Computed values

Cd5STe4 in R3m | HSE06 hybrid DFT | unit cell volume (hexagonal axes): 997.5 Å³ | number of atoms in the cell: 30
Ba2WMoO8 in I-4 | vdW-DF-cx+U | volume of the unit cell: 395.9 Å³ | number of formula units Z: 2